Computed values

DFT (r2SCAN) gives SrTiNiAs2 in I-4m2 an E_form of -1.0 eV atom⁻¹.
DFT (r2SCAN) gives Cs2KAu3C6 in C2/m an E_form of 0.1 eV atom⁻¹.
rev-vdW-DF2 gives Pd3InSn2 in P4mm an E_form of -0.4 eV atom⁻¹.
r2SCAN+U gives PbNi2F9 in C2 an E_form of -2.0 eV atom⁻¹.